Computed values

r2SCAN+rVV10 predicts that CoIn2Se4 (I-4) has a per-atom electron population of the occupied Co(3d) states of 7.4, an occupied Co 3d band centre relative to the VBM of -2.23 eV, a per-atom electron population of the occupied In(5s) states of 1.0, an occupied In 5s band centre relative to the VBM of -5.94 eV, a per-atom electron population of the occupied In(5p) states of 1.6 and a per-atom electron population of the occupied Se(4p) states of 4.6.

r2SCAN+U+rVV10 predicts that CoBr2·2H2O (C2/m) has a per-atom electron population of the occupied Co(3d) states of 7.2, an occupied Co 3d band centre relative to the VBM of -3.03 eV, a per-atom electron population of the occupied O(2p) states of 5.1, an occupied O 2p band centre relative to the VBM of -5.37 eV, a per-atom electron population of the occupied H(1s) states of 0.4 and an occupied H 1s band centre relative to the VBM of -8.02 eV.

DFT (r2SCAN) gives V3SrO9 (C2221) a per-atom electron population of the occupied V(3d) states of 2.9, an occupied V 3d band centre relative to the VBM of -2.95 eV, a per-atom electron population of the occupied O(2p) states of 4.7 and an occupied O 2p band centre relative to the VBM of -1.93 eV.

DFT (r2SCAN) predicts that OsYb2B6 (Pbam) has a per-atom electron population of the occupied B(2p) states of 2.4 and a normalized first moment of the occupied B 2p projected density of states about EF of -4.08 eV.

DFT (r2SCAN) gives AlZn4Au3Ba2 (P-4m2) a per-atom electron population of the occupied Ba(5p) states of 6.0, a normalized first moment of the occupied Ba 5p projected density of states about EF of -13.70 eV, a per-atom electron population of the occupied Au(5d) states of 9.8, a normalized first moment of the occupied Au 5d projected density of states about EF of -4.80 eV, a per-atom electron population of the occupied Zn(3d) states of 10 and a normalized first moment of the occupied Zn 3d projected density of states about EF of -7.50 eV.

DFT (r2SCAN) gives CdCr2Se3S (Imm2) a per-atom electron population of the occupied Cd(4d) states of 10, an occupied Cd 4d band centre relative to the VBM of -8.40 eV, a per-atom electron population of the occupied Cr(3d) states of 4.7, an occupied Cr 3d band centre relative to the VBM of -2.09 eV, a per-atom electron population of the occupied Se(4p) states of 4.8 and an occupied Se 4p band centre relative to the VBM of -2.66 eV.

DFT (r2SCAN) gives AlMn2TiC2 (P63/mmc) a per-atom electron population of the occupied Ti(3d) states of 2.9, a normalized first moment of the occupied Ti 3d projected density of states about EF of -3.57 eV, a per-atom electron population of the occupied Mn(3d) states of 5.7, a normalized first moment of the occupied Mn 3d projected density of states about EF of -2.93 eV, a per-atom electron population of the occupied Al(3p) states of 2.4 and a normalized first moment of the occupied Al 3p projected density of states about EF of -3.59 eV.

DFT (r2SCAN) gives CrMo3Hf2 (R-3m) a per-atom electron population of the occupied Hf(5d) states of 2.9, a normalized first moment of the occupied Hf 5d projected density of states about EF of -1.72 eV, a per-atom electron population of the occupied Mo(4d) states of 5.3, a normalized first moment of the occupied Mo 4d projected density of states about EF of -2.28 eV, a per-atom electron population of the occupied Cr(3d) states of 5.0 and a normalized first moment of the occupied Cr 3d projected density of states about EF of -1.75 eV.

r2SCAN+rVV10 predicts that Al2Si2O9H4 (Cc) has a per-atom electron population of the occupied O(2p) states of 5.1 and an occupied O 2p band centre relative to the VBM of -2.94 eV.

r2SCAN+U predicts that SnNi2Na3O6 (P-1) has a per-atom electron population of the occupied Ni(3d) states of 8.1, an occupied Ni 3d band centre relative to the VBM of -3.00 eV, a per-atom electron population of the occupied Sn(5s) states of 0.7, an occupied Sn 5s band centre relative to the VBM of -6.54 eV, a per-atom electron population of the occupied Sn(5p) states of 0.9 and an occupied Sn 5p band centre relative to the VBM of -4.24 eV.

r2SCAN+rVV10 gives OsBr2Cl8 (C2/m) a per-atom electron population of the occupied Os(5d) states of 5.8, a normalized first moment of the occupied Os 5d projected density of states about EF of -3.83 eV, a per-atom electron population of the occupied Br(4p) states of 4.7, a normalized first moment of the occupied Br 4p projected density of states about EF of -2.67 eV, a per-atom electron population of the occupied Cl(3p) states of 5.2 and a normalized first moment of the occupied Cl 3p projected density of states about EF of -2.39 eV.

r2SCAN+U predicts that Cu6BiO8 (Fm-3m) has a per-atom electron population of the occupied Bi(6s) states of 1.6, a normalized first moment of the occupied Bi 6s projected density of states about EF of -9.22 eV, a per-atom electron population of the occupied Bi(6p) states of 1.2, a normalized first moment of the occupied Bi 6p projected density of states about EF of -5.14 eV, a per-atom electron population of the occupied Cu(3d) states of 9.2 and a normalized first moment of the occupied Cu 3d projected density of states about EF of -4.81 eV.

DFT (r2SCAN) gives Ta2Nb4Ga3C3 (C2/c) a per-atom electron population of the occupied Ga(4p) states of 2.2, a normalized first moment of the occupied Ga 4p projected density of states about EF of -3.17 eV, a per-atom electron population of the occupied C(2p) states of 3.2 and a normalized first moment of the occupied C 2p projected density of states about EF of -4.96 eV.

r2SCAN+rVV10 predicts that C4H14CdCl2N2O5S (P21) has a per-atom electron population of the occupied N(2p) states of 3.7, an occupied N 2p band centre relative to the VBM of -6.76 eV, a per-atom electron population of the occupied H(1s) states of 0.6, an occupied H 1s band centre relative to the VBM of -5.51 eV, a per-atom electron population of the occupied Cd(4d) states of 10 and an occupied Cd 4d band centre relative to the VBM of -6.06 eV.

DFT (r2SCAN) predicts that Zr6C2NS3 (C2/m) has a per-atom electron population of the occupied Zr(4d) states of 2.8, a normalized first moment of the occupied Zr 4d projected density of states about EF of -3.63 eV, a per-atom electron population of the occupied C(2p) states of 3.3, a normalized first moment of the occupied C 2p projected density of states about EF of -3.85 eV, a per-atom electron population of the occupied N(2p) states of 4.1 and a normalized first moment of the occupied N 2p projected density of states about EF of -5.26 eV.

r2SCAN+rVV10 predicts that C4H6N8O8 (P21) has a per-atom electron population of the occupied C(2p) states of 2.6, an occupied C 2p band centre relative to the VBM of -5.99 eV, a per-atom electron population of the occupied H(1s) states of 0.6, an occupied H 1s band centre relative to the VBM of -5.27 eV, a per-atom electron population of the occupied O(2p) states of 4.4 and an occupied O 2p band centre relative to the VBM of -2.78 eV.

DFT (r2SCAN) predicts that KIn(TeO3)2 (Pnma) has a per-atom electron population of the occupied Te(5s) states of 1.3, an occupied Te 5s band centre relative to the VBM of -8.12 eV, a per-atom electron population of the occupied Te(5p) states of 2.0, an occupied Te 5p band centre relative to the VBM of -4.00 eV, a per-atom electron population of the occupied O(2p) states of 5.0 and an occupied O 2p band centre relative to the VBM of -2.29 eV.

DFT (r2SCAN) gives Ga2Ag2Ba3 (C2/m) a per-atom electron population of the occupied Ba(5p) states of 6.0, a normalized first moment of the occupied Ba 5p projected density of states about EF of -14.22 eV, a per-atom electron population of the occupied Ag(4d) states of 9.9, a normalized first moment of the occupied Ag 4d projected density of states about EF of -4.85 eV, a per-atom electron population of the occupied Ga(4s) states of 1.4 and a normalized first moment of the occupied Ga 4s projected density of states about EF of -6.17 eV.

r2SCAN+rVV10 predicts that C17H10AgF5N4O2 (P-1) has a per-atom electron population of the occupied N(2p) states of 3.1, an occupied N 2p band centre relative to the VBM of -4.59 eV, a per-atom electron population of the occupied H(1s) states of 0.7, an occupied H 1s band centre relative to the VBM of -6.43 eV, a per-atom electron population of the occupied F(2p) states of 5.0 and an occupied F 2p band centre relative to the VBM of -6.75 eV.

r2SCAN+rVV10 predicts that AgAc2RbS4 (Cmcm) has a per-atom electron population of the occupied Rb(4p) states of 6.0, an occupied Rb 4p band centre relative to the VBM of -10.08 eV, a per-atom electron population of the occupied Ag(4d) states of 9.8, an occupied Ag 4d band centre relative to the VBM of -3.19 eV, a per-atom electron population of the occupied Ac(6d) states of 1.8 and a per-atom electron population of the occupied Ac(5f) states of 0.5.

DFT (r2SCAN) gives Zr3HgRb2O8 (R3m) a per-atom electron population of the occupied O(2p) states of 5.0 and an occupied O 2p band centre relative to the VBM of -1.81 eV.

DFT (r2SCAN) predicts that InZnNbTi (Pmmm) has a per-atom electron population of the occupied Ti(3d) states of 2.9, a normalized first moment of the occupied Ti 3d projected density of states about EF of -1.37 eV, a per-atom electron population of the occupied Nb(4d) states of 4.6, a normalized first moment of the occupied Nb 4d projected density of states about EF of -1.69 eV, a per-atom electron population of the occupied Zn(3d) states of 9.9 and a normalized first moment of the occupied Zn 3d projected density of states about EF of -7.29 eV.

r2SCAN+rVV10 predicts that Ba2Au2Bi (Immm) has a per-atom electron population of the occupied Ba(5p) states of 6.0, a normalized first moment of the occupied Ba 5p projected density of states about EF of -14.23 eV, a per-atom electron population of the occupied Au(5d) states of 9.8, a normalized first moment of the occupied Au 5d projected density of states about EF of -4.65 eV, a per-atom electron population of the occupied Bi(6s) states of 1.9 and a normalized first moment of the occupied Bi 6s projected density of states about EF of -10.86 eV.

DFT (r2SCAN) predicts that SnHfY (P4/nmm) has a per-atom electron population of the occupied Y(4d) states of 2.0, a normalized first moment of the occupied Y 4d projected density of states about EF of -1.79 eV, a per-atom electron population of the occupied Hf(5d) states of 3.0, a normalized first moment of the occupied Hf 5d projected density of states about EF of -1.39 eV, a per-atom electron population of the occupied Sn(5s) states of 1.3 and a normalized first moment of the occupied Sn 5s projected density of states about EF of -7.72 eV.

r2SCAN+rVV10 gives SrI2 (Pnma) a per-atom electron population of the occupied I(5p) states of 5.7 and an occupied I 5p band centre relative to the VBM of -1.27 eV.

r2SCAN+rVV10 predicts that CdHg4As2I4 (P21) has a per-atom electron population of the occupied Hg(5d) states of 9.9, an occupied Hg 5d band centre relative to the VBM of -6.21 eV, a per-atom electron population of the occupied Cd(4d) states of 10, an occupied Cd 4d band centre relative to the VBM of -7.71 eV, a per-atom electron population of the occupied As(4s) states of 1.8 and an occupied As 4s band centre relative to the VBM of -10.66 eV.

DFT (r2SCAN) predicts that NbVRh (Imma) has a per-atom electron population of the occupied Nb(4d) states of 4.2, a normalized first moment of the occupied Nb 4d projected density of states about EF of -2.11 eV, a per-atom electron population of the occupied V(3d) states of 3.9, a normalized first moment of the occupied V 3d projected density of states about EF of -1.97 eV, a per-atom electron population of the occupied Rh(4d) states of 8.2 and a normalized first moment of the occupied Rh 4d projected density of states about EF of -3.62 eV.

DFT (r2SCAN) predicts that La2Y3Rh2 (C2/m) has a per-atom electron population of the occupied Rh(4d) states of 8.4 and a normalized first moment of the occupied Rh 4d projected density of states about EF of -2.70 eV.

DFT (r2SCAN) predicts that Mo3Al2Ge4 (C2) has a per-atom electron population of the occupied Mo(4d) states of 5.6, a normalized first moment of the occupied Mo 4d projected density of states about EF of -2.36 eV, a per-atom electron population of the occupied Al(3p) states of 2.0, a normalized first moment of the occupied Al 3p projected density of states about EF of -4.32 eV, a per-atom electron population of the occupied Ge(4s) states of 1.3 and a normalized first moment of the occupied Ge 4s projected density of states about EF of -8.95 eV.

DFT (r2SCAN) gives CaLa2Ru (R3m) a per-atom electron population of the occupied La(5d) states of 2.2, a normalized first moment of the occupied La 5d projected density of states about EF of -1.60 eV, a per-atom electron population of the occupied La(4f) states of 0.2, a normalized first moment of the occupied La 4f projected density of states about EF of -1.57 eV, a per-atom electron population of the occupied Ru(4d) states of 7.5 and a normalized first moment of the occupied Ru 4d projected density of states about EF of -1.82 eV.

DFT (r2SCAN) predicts that K2Na2Gd4Nb2O13 (C2/c) has a per-atom electron population of the occupied Nb(4d) states of 2.6, an occupied Nb 4d band centre relative to the VBM of -3.51 eV, a per-atom electron population of the occupied O(2p) states of 4.9 and an occupied O 2p band centre relative to the VBM of -1.89 eV.

DFT (r2SCAN) predicts that Y8RhIn3 (P63mc) has a per-atom electron population of the occupied In(5p) states of 2.6 and a normalized first moment of the occupied In 5p projected density of states about EF of -1.78 eV.